Calculated properties

We ran r2SCAN+rVV10 with HSE06 band edges on the wurtzite-kesterite Ag₂ZnSiS₄(010)/hexagonal Na₃As(101̄1) heterointerface and found that its valence band offset of Ag₂ZnSiS₄ with respect to Na₃As is -1.43 eV and its conduction band offset of Ag₂ZnSiS₄ with respect to Na₃As is 0.83 eV.
When the orthorhombic Rb₂S₃(110)/trigonal ZrSe₂(0001) heterointerface is calculated with r2SCAN+rVV10 with HSE06 band edges, the valence band offset of Rb₂S₃ with respect to ZrSe₂ is 0.200 eV and the conduction band offset of Rb₂S₃ with respect to ZrSe₂ is 1.75 eV.
When P-3m1 MgCl2(0001) on P-4m2 InGaSb2(112) [zincblende (110)] is calculated with r2SCAN+rVV10 with HSE06 band edges, the valence band offset of MgCl₂ with respect to InGaSb₂ is -4.53 eV and the conduction band offset of MgCl₂ with respect to InGaSb₂ is 2.36 eV.
We ran r2SCAN+rVV10 with HSE06 band edges on F-43m LiZnP(110) on Ibam SiSe2(010) and found that its valence band offset of LiZnP with respect to SiSe₂ is 1.85 eV and its conduction band offset of LiZnP with respect to SiSe₂ is 1.05 eV.
We ran r2SCAN+rVV10 with HSE06 band edges on P21/c Ba2Bi2O5(100) on R-3m LaCuO2(01-12) and found that its valence band offset of Ba₂Bi₂O₅ with respect to LaCuO₂ is -0.10 eV and its conduction band offset of Ba₂Bi₂O₅ with respect to LaCuO₂ is -1.19 eV.
We ran r2SCAN+rVV10 with HSE06 band edges on the orthorhombic ScAlN₂(100) [wurtzite (11-20)]/orthorhombic Ge₂ON₂(100) heterointerface and found that its valence band offset of ScAlN₂ with respect to Ge₂ON₂ is 1.06 eV and its conduction band offset of ScAlN₂ with respect to Ge₂ON₂ is 0.82 eV.
When the rhombohedral AlF₃(101̄4)/cubic InP(110) heterointerface is calculated with r2SCAN+rVV10 with HSE06 band edges, the valence band offset of AlF₃ with respect to InP is -6.60 eV and the conduction band offset of AlF₃ with respect to InP is 2.77 eV.
When I-42d MgSiAs2(110) on I-42d ZnGeAs2(110), fit 2 is calculated with r2SCAN+rVV10 (remark: this method missed its lab check), the valence band offset of MgSiAs₂ with respect to ZnGeAs₂ is -0.64 eV and the conduction band offset of MgSiAs₂ with respect to ZnGeAs₂ is 0.21 eV.
We ran r2SCAN+rVV10 with HSE06 band edges on F-43m AlAs(110) on P-3m1 HfSe2(0001) and found that its valence band offset of AlAs with respect to HfSe₂ is 0.09 eV and its conduction band offset of AlAs with respect to HfSe₂ is 1.07 eV.
We ran r2SCAN+rVV10 with HSE06 band edges on the rhombohedral NaScO₂(0001)/trigonal SnS₂(0001) heterointerface and found that its valence band offset of NaScO₂ with respect to SnS₂ is 1.20 eV and its conduction band offset of NaScO₂ with respect to SnS₂ is 4.71 eV.
When the scheelite-type CaZnF₄(112)/orthorhombic YF₃(101) heterointerface is calculated with r2SCAN+rVV10 with HSE06 band edges, the valence band offset of CaZnF₄ with respect to YF₃ is 1.02 eV and the conduction band offset of CaZnF₄ with respect to YF₃ is -1.47 eV.
When the tetragonal CdSnP₂(100)/loellingite FeAs₂(101) heterointerface is calculated with r2SCAN+rVV10 with HSE06 band edges, the valence band offset of CdSnP₂ with respect to FeAs₂ is -0.04 eV and the conduction band offset of CdSnP₂ with respect to FeAs₂ is -0.17 eV.